When rhombohedral barium carbodiimide is calculated with r2SCAN meta-GGA, the mean Bader charge (Ba) is 1.61 e, the mean Bader charge (C) is 1.61 e and the mean Bader charge (N) is -1.61 e.
We ran r²SCAN+rVV10 on Hf6CoBr15 (Im-3m) and found that its mean Bader charge (Co) is -2.48 e, its mean Bader charge (Hf) is 1.98 e and its mean Bader charge (Br) is -0.63 e.
We ran r2SCAN meta-GGA on Ti6SiC4 (Cmcm) and found that its mean Bader charge (Ti) is 1.56 e, its mean Bader charge (Si) is -1.63 e and its mean Bader charge (C) is -1.93 e.
When TiSc2 (C2/m) is calculated with r2SCAN meta-GGA, the mean Bader charge (Sc) is 0.82 e and the mean Bader charge (Ti) is -1.65 e.
We ran r²SCAN+rVV10 on Bi2RuSc3Y3 (P-62m) and found that its mean Bader charge (Y) is 1.46 e, its mean Bader charge (Sc) is 1.22 e, its mean Bader charge (Ru) is -3.86 e and its mean Bader charge (Bi) is -2.08 e.
When HgNaKI4 (P2_1/m) is calculated with r²SCAN+rVV10, the mean Bader charge (K) is 0.85 e, the mean Bader charge (Na) is 0.88 e, the mean Bader charge (Hg) is 0.42 e and the mean Bader charge (I) is -0.54 e.
When YRb2CsF6 (C2/m) is calculated with r2SCAN meta-GGA, the mean Bader charge (Cs) is 0.92 e, the mean Bader charge (Rb) is 0.91 e, the mean Bader charge (Y) is 2.36 e and the mean Bader charge (F) is -0.85 e.
We ran r2SCAN meta-GGA on magnesium hydroxide fluoride (Pnma) and found that its mean Bader charge (Mg) is 1.78 e, its mean Bader charge (O) is -1.46 e, its mean Bader charge (H) is 0.59 e and its mean Bader charge (F) is -0.91 e.